Calculated properties

We ran r²SCAN on tetragonal Ga2PSb [#122] and found that its unit cell volume is 386.0 Å³ and its number of formula units Z is 4.
When tetragonal titanium niobium nitride TiNbN2 [#141] is calculated with PBEsol, the unit cell volume is 158.9 Å³ and the number of formula units Z is 4.
We ran PBEsol on cubic Zr-Zn-Co-Al compound ZrZnCoAl [#216] and found that its volume of the unit cell (Z = 4) is 232.0 Å³ and its volume per atom is 14.50 Å³.
We ran SevenNet-l3i5+D3(BJ) (machine-learned potential) on triclinic C18H14O2Se2 [#2] and found that its cell volume is 393.5 Å³ and its number of atoms in the cell is 36.
When monoclinic yttrium platinum titanium telluride YPtTiTe5 [#12] is calculated with r²SCAN+rVV10, the unit cell volume is 2694 Å³ and the number of atoms in the cell is 96.
When NH4Cu(HSeO3)2Cl [Pnma] is calculated with r²SCAN+U, the unit cell volume is 788.1 Å³ and the number of formula units Z is 4.
We ran r²SCAN on tetragonal magnesium zinc oxide MgZnO2 [#129] and found that its unit cell volume is 76.40 Å³, its number of atoms in the cell is 8 and its volume per atom is 9.550 Å³.
When AgPd4NiSn2 [Amm2] is calculated with MACE-MPA-0 (machine-learned potential), the volume of the unit cell is 261.7 Å³ and the number of formula units Z is 2.